First-principles data

1. RuCo in Pmma, no. 51: r2SCAN total magnetic moment per formula unit 0.00 μB
2. GaInFeYN4 in #160: r2SCAN total spin moment 0.00 μB/formula unit